First-principles data

- 1T-PtSe₂: optB88-vdW unit cell volume 65.03 Å³, number of atoms in the cell 3, volume per atom 21.68 Å³
- RhIrP (F-43m): r2SCAN meta-GGA unit cell volume 168.7 Å³, number of formula units Z 4
- Ti4W4Co4NiPt3 (Immm): r2SCAN meta-GGA unit cell volume 440.6 Å³, number of formula units Z 2
- GdPa₄N₅ (gadolinium protactinium nitride) (P4/nmm): r2SCAN meta-GGA unit cell volume (20 atoms) 302.0 Å³
- HfSn₃O₈ (hafnium tin oxide) (P2/m): r2SCAN meta-GGA unit cell volume 146.6 Å³, number of atoms in the cell 12
- MgZnGeSi₂O₈ (Cm): DFT (PBEsol) unit cell volume 277.7 Å³, number of atoms in the cell 26
- Ca₂ScMoO₆ (calcium scandium molybdenum oxide) (C2/m): r²SCAN+U unit cell volume (Z = 2) 243.2 Å³, volume per atom 12.16 Å³
- tetragonal rutile SnO₂: DFT (PBEsol) unit cell volume 73.29 Å³, number of formula units Z 2
- SiC (P-4m2): DFT (PBEsol) unit cell volume 83.82 Å³, number of formula units Z 4
- BiFeO₃ (bismuth iron oxide) (R3m): DFT (PBEsol) (remark: doubtful) unit cell volume (hexagonal axes, 15 atoms) 176.7 Å³, volume per atom 11.78 Å³
- rhombohedral GeSe (R3m): rev-vdW-DF2 unit cell volume (hexagonal axes, 6 atoms) 138.5 Å³, volume per atom 23.09 Å³
- TaTi₃Sb₂P₂ (P3m1): r2SCAN meta-GGA unit cell volume 145.1 Å³, number of atoms in the cell 8